CaCu$_{2}$Al [P6$_{3}$/mmc, no. 194] by DFT (r2SCAN) → formation energy relative to the convex hull 0.0 meV atom⁻¹, E$_{coh}$ per atom 3.65 eV per atom, electronic density of states at the Fermi level N(E$_{F}$) 0.39 per eV per atom, Sommerfeld parameter γ from the bare DOS at E$_{F}$ 3.64 mJ/(mol K²), crystallographic density D$_{x}$ 4.20 g/cm3
VTaAl$_{6}$ [P4/mmm, no. 123] by PBEsol+DMFT → γ 4.160 mJ/(mol K²)